## NiRhCuZn in F-43m
r²SCAN results
remark: metallic, and in good metals electrons carry most of the heat
bulk modulus divided by modulus of rigidity: 3.45
longitudinal wave speed c$_L$: 5.15 km/s
shear sound velocity: 2.35 km/s
average sound velocity: 2.65 km/s
Debye temperature (Θ$_D$): 343 K
lower limit of lattice thermal conductivity: 1.0 W/(m K)